Calculated properties

1. Li4NbS2Cl3 (P-6m2): HSE06+D3 magnetic moment 0.00 μB/formula unit
2. Nd$_{7}$Mn$_{9}$O$_{28}$ (neodymium manganese oxide) (Pm): r2SCAN+U (remark: 4f moments left out) magnetic moment 28.00 μB/formula unit
3. Ni$_{3}$S$_{2}$ (nickel subsulfide) (P$\bar{4}$2$_{1}$m): r2SCAN meta-GGA magnetic moment 0.29 μB/formula unit
4. GeO$_{6}$Si$_{2}$ (C2): r2SCAN meta-GGA magnetic moment 0.00 μB/formula unit
5. As$_{3}$InO$_{6}$ (P2$_{1}$): r2SCAN meta-GGA magnetic moment 0.00 μB/formula unit
6. Sr2IrRuFe2Sn4 (C222): DFT-LDA (remark: another spin order may be lower) magnetic moment 3.18 μB/formula unit
7. Au$_{2}$Co$_{2}$O$_{6}$Te (C2/m): DFT (PBEsol) (remark: another spin order may be lower) magnetic moment 5.87 μB/formula unit
8. PbCu$_{7}$W$_{8}$O$_{32}$ (lead copper tungsten oxide) (C2): HSE06 hybrid DFT (remark: the magnetic order is undecided) magnetic moment 1.00 μB/formula unit
9. FNSi (R3m): r2SCAN+rVV10 magnetic moment 0.00 μB/formula unit
10. MnFeSn intermetallic (Pnma): r2SCAN meta-GGA magnetic moment 6.34 μB/formula unit
11. Ca$_{5}$In$_{2}$Ge (calcium indium germanide) (I4/mcm): r2SCAN meta-GGA magnetic moment 0.00 μB/formula unit
12. LiLuPd₂ (I4/mmm): r2SCAN meta-GGA magnetic moment 0.00 μB/formula unit